* Mg15Si (P-6m2): r²SCAN energy above the convex hull 68 meV per atom, energy of cohesion 1.87 eV atom⁻¹, D(EF) 0.42 per eV per atom, bare Sommerfeld coefficient 15.7 mJ/(mol K²), mass density 1.87 g/cm³
* Ge–As–Se–S glass (24 at.% Ge, 30 at.% As, 20 at.% Se and 26 at.% S): r2SCAN+rVV10 (remark: a learned potential made the glass) vibrational entropy (300 K) 4.31 k_B per atom, phonon zero-point energy 33.4 meV per atom
* BiCu2O6Y (R3): PBEsol+DMFT γel 6.86 mJ/(mol K²)
* Zr2NiGa3 (Cm): r2SCAN, harmonic upper bound over lower bound of the lowest forbidden phonon frequency range (DFT-r2SCAN, 1 if there is none) 1, zero-point vibrational energy (ZPVE) from the r2SCAN meta-GGA 31.1 meV per atom, vib. entropy (298 K, r2SCAN) 196.8 J/(mol K)
* Co3Ga2IrMn2 (P-4m2): r²SCAN energy above the convex hull 12 meV per atom, energy of cohesion 4.48 eV atom⁻¹, D(EF) 0.72 per eV per atom, bare Sommerfeld coefficient 13.52 mJ/(mol K²), mass density 10.55 g/cm³, formation energy with SOC -0.301 eV atom⁻¹
* CuMn3Pd4 (Fmmm): r²SCAN energy above the convex hull 0.0 meV per atom, energy of cohesion 4.21 eV atom⁻¹, D(EF) 0.23 per eV per atom, bare Sommerfeld coefficient 4.40 mJ/(mol K²), mass density 9.45 g/cm³
* BeCrCsTe3 (Cmcm): r2SCAN+rVV10 energy above the convex hull 15 meV per atom, energy of cohesion 3.35 eV atom⁻¹, D(EF) 0.13 per eV per atom, bare Sommerfeld coefficient 1.92 mJ/(mol K²), mass density 5.28 g/cm³, formation energy with SOC -0.688 eV atom⁻¹
* Nb2N (diniobium nitride) (P4_2/mnm): PBEsol+DMFT γel 6.258 mJ/(mol K²)